DFT results

Crystal  Space group  System  Functional  Remark  Result  experiment
trigonal BCNb4S2  P-3m1  -  r2SCAN  -  spin polarisation of the current, negative for the minority spin 0.0 %; lowest plasma frequency of any direction 3.42 eV; highest plasma frequency of any direction 5.23 eV; resistivity times mean free path 13.4 10⁻¹⁶ Ω m²; resistivity times mean free path, along the best axis 11.0 10⁻¹⁶ Ω m²; resistivity times mean free path, along the worst axis 23.8 10⁻¹⁶ Ω m²  -
monoclinic Ca5Pd2  C2/c  -  r2SCAN  -  density 3.26 g/cm³; energy above competing phases -4 meV/atom; cohesive energy 3.14 eV/atom; states at Fermi level 0.57 per eV per atom  -
tetragonal Na3PPd4  P4/mmm  -  r2SCAN  -  density 4.66 g/cm³; cohesive energy 3.05 eV/atom; states at Fermi level 0.309 per eV per atom  -
Rb2CdIn4As  P4mm  -  PBEsol  -  magnetic moment 0.00 μB/atom  -
trigonal PtSSe  P-3m1  P at the S position (P_S), substituted fraction x = 1/8  PBE+D3(BJ)  -  lattice constant a 3.671 Å; lattice constant c 9.442 Å; mean distance from the doped site to its 3 nearest neighbours 2.421 Å; change in volume per atom -0.922 %  -
tetragonal CaSO4 (calcium sulphate)  I41/a  -  HSE06  -  calculated band gap 8.25 eV  -
LaHgTe  P4/nmm  -  r2SCAN  -  density 8.38 g/cm³; energy above competing phases 70 meV/atom; cohesive energy 3.42 eV/atom; states at Fermi level 0.74 per eV per atom  -
rhombohedral Mn5Ni2O12  R-3  -  PBE  -  volume 9.3 Å³/atom  -
La2Ni2O5  I4/mmm  -  r2SCAN  -  density 7.19 g/cm³; energy above competing phases 179 meV/atom; cohesive energy 5.87 eV/atom; states at Fermi level 0.20 per eV per atom  -
monoclinic KN3 (potassium azide)  P2/m  -  r2SCAN  -  electronic permittivity 2.39; lowest optical vibration at Γ 87 cm⁻¹; highest vibration at Γ, with the longitudinal shift 2233 cm⁻¹  KN3 (I4/mcm): electronic permittivity = 2.3
rhombohedral InTe (indium monotelluride)  R-3m  -  r2SCAN  -  magnetic moment 0.00 μB/atom  -
B2 YZn  Pm-3m  -  AM05  without LO-TO splitting  highest zone-center phonon 150 cm-1  -
monoclinic ordered Cs0.6Na0.2Li0.2F  Cm  -  r2SCAN0  -  calculated least direct gap 9.04 eV; density 4.24 g/cm³; energy above competing phases 46 meV/atom  -
hexagonal Ir3Zr5  P63/mcm  -  r2SCAN  -  density 11.11 g/cm³; energy above competing phases 11 meV/atom; states at Fermi level 0.86 per eV per atom  -
tetragonal O4SeTe  P42/m  -  r2SCAN  -  magnetic moment 0.00 μB/atom  -
hexagonal As4CoNi3  P63/mmc  -  r2SCAN  -  formation energy -0.26 eV/atom  -
RbTbZnTe3  Cmcm  -  r2SCAN  4f moments left out  magnetic moment 0.00 μB/atom  -
orthorhombic CaSnSr  Pnma  -  r2SCAN  -  Debye mean of the sound speeds 2.60 km/s; highest sound speed in any direction 4.21 km/s; lowest sound speed in any direction 2.04 km/s; acoustic impedance of a polycrystal 15.4 MRayl; least lattice thermal conductivity at 300 K by Cahill's model 0.43 W/(m K)  -
tetragonal AlO4V2  I41md  transition: Néel  r2SCAN linear response, Monte Carlo  -  Néel temperature by linear response 643 K  -
cubic ordered Cd0.25Zn0.75O  P-43m  -  PBEsol  -  bulk modulus 135 GPa  -
tetragonal IrMnRh  P4/mmm  -  r2SCAN  -  volume 13.7 Å³/atom  -
orthorhombic AuLaZn  Pnma  -  PBE  -  magnetic moment 0.00 μB/atom  -
antifluorite potassium monoxide  -  -  HSE06  -  calculated least direct gap 3.58 eV; density 2.39 g/cm³; energy above competing phases -151 meV/atom  density = 2.32 g/cm³ (CaF2 type)
(110) orthorhombic CoMnNiPd surface  Pmm2  6.3 Å thick film  r2SCAN  -  work function 4.64 eV  -
rhombohedral Cl6Te  R-3  -  rev-vdW-DF2  -  magnetic moment 0.00 μB/atom  -
tetragonal Co2Si2Y  I4/mmm  -  PET-OMAD-S (machine-learned potential)  -  volume 14.2 Å³/atom  -
tetragonal SrSnO3 (strontium stannate)  P4/mbm  -1.5% (001) biaxial strain  rigid-ion Morse (force field)  -  energy relative to the unstrained cell 5.163 meV/atom; mean in-plane stress, positive in tension -4.244 GPa  -
hexagonal SrZn5  P6/mmm  -  r2SCAN  -  calculated band gap 0.00 eV  -
hexagonal Al2CGe  P63/mmc  -  PBEsol  -  density 4.392 g/cm³; mean distance to the nearest neighbour 2.242 Å; lattice constant a 3.082 Å; lattice constant c 12.74 Å; mean distance from the Al site to its 3 nearest neighbours 2.060 Å  -
Cs2Se3S2  P212121  -  r2SCAN+rVV10  -  density 4.09 g/cm³; energy above competing phases 4 meV/atom; cohesive energy 3.02 eV/atom  -
tetragonal Ag2As2Ba  I4/mmm  -  r2SCAN  -  width of the hyperbolic range of photon energy 0.00 eV; chroma C* 6; lightness L* 72; redness a* 0.00; yellowness b* 6; least plasma energy over polarisations 2.27 eV  -
trigonal Ba2LaLi2N3  P3m1  -  rev-vdW-DF2  -  density 4.87 g/cm³; states at Fermi level 0.354 per eV per atom  -